## BiIn2SnTe4 (P2/m)
r2SCAN+rVV10 results
permittivity at 633 nm (ε1): -11
permittivity at 633 nm (ε2): 39

## NbFeIrPt (I-4m2)
DFT-r2SCAN results
permittivity at 633 nm (ε1): 13
permittivity at 633 nm (ε2): 31

## LaRh3Sb (Imma)
DFT-r2SCAN results
permittivity at 633 nm (ε1): -4.0
permittivity at 633 nm (ε2): 23

## Sc3Sb2Te (Immm)
r2SCAN+rVV10 results
permittivity at 633 nm (ε1): 8.4
permittivity at 633 nm (ε2): 10

## La3RhPt (P2_1/m)
DFT-r2SCAN results
permittivity at 633 nm (ε1): -2.3
permittivity at 633 nm (ε2): 16

## Y2W2Si2C (C2/m)
DFT-r2SCAN results
permittivity at 633 nm (ε1): 5.7
permittivity at 633 nm (ε2): 17

## BaMg3Ag (P6_3/mmc)
DFT-r2SCAN results
permittivity at 633 nm (ε1): -7.1
permittivity at 633 nm (ε2): 13

## TbCuIn (P-62m)
DFT-r2SCAN results
permittivity at 633 nm (ε1): 0.86
permittivity at 633 nm (ε2): 17

## CaPd3Sn (Cmcm)
DFT-r2SCAN results
permittivity at 633 nm (ε1): -6.3
permittivity at 633 nm (ε2): 14

## LaY2InC (P4/mmm)
DFT-r2SCAN results
permittivity at 633 nm (ε1): 5.4
permittivity at 633 nm (ε2): 18

## NiRu2B2 (P4/mbm)
DFT-r2SCAN results
permittivity at 633 nm (ε1): -9.7
permittivity at 633 nm (ε2): 35

## ScNiC (P4_2/mmc)
DFT-r2SCAN results
permittivity at 633 nm (ε1): 2.3
permittivity at 633 nm (ε2): 13

## Ca2Co12P7 (P-6)
DFT-r2SCAN results
permittivity at 633 nm (ε1): 2.2
permittivity at 633 nm (ε2): 23

## La5AgAu4 (P4/mmm)
DFT-r2SCAN results
permittivity at 633 nm (ε1): -4.5
permittivity at 633 nm (ε2): 18

## Sc5Rh4Sn (P4/mmm)
DFT-r2SCAN results
permittivity at 633 nm (ε1): -3.6
permittivity at 633 nm (ε2): 15

## HfZrMoCu (F-43m)
DFT-r2SCAN results
permittivity at 633 nm (ε1): -7.8
permittivity at 633 nm (ε2): 24